First-principles data

compound & space group & functional & EFG V$_{zz}$ (Ru) [×10²¹ V/m²] & η of the EFG at Ru & modulus of the ruthenium nuclear quadrupole coupling e²Qq/h [MHz] & position of the highest-frequency peak in the ruthenium NQR spectrum [MHz] & EFG V$_{zz}$ (O) [×10²¹ V/m²] & η of the EFG at O \\
\hline
RuSrRa$_{2}$O$_{6}$ & Fm$\bar{3}$m & DFT (r2SCAN) & -6.50 & 0.00 & 72.4 & 21.7 & 3.42 & 0.58 \\